Simulation summary

According to r²SCAN+rVV10 with HSE06 band edges, a Fm-3m Au(110)/Ia-3d Y3Al5O12(110) Schottky contact (remark: this method failed a lab check: a barrier's change between two metals on one substrate) has an n-type Schottky barrier height of 3.33 eV and a p-type Schottky barrier height of 2.91 eV.
At the r²SCAN+rVV10 level, K3LiNp2S6 (C2/m, monoclinic) shows a magnitude of ms(Np) with SOC of 2.77 Bohr magnetons.
According to DFT-r2SCAN, AgCuHgSe4Si (I-4, tetragonal) has a lowest optical phonon frequency at Γ (imaginary shown as negative) of 23.94 cm^-1.
At the DFT-r2SCAN level, MgHgGe2As4 (I-4) (+2.4% uniaxial strain along [001], other dimensions held) shows an E_strained − E_unstrained of 3.518 meV per atom and a uniaxial stress (+ tensile, − compressive) of 1.863 GPa.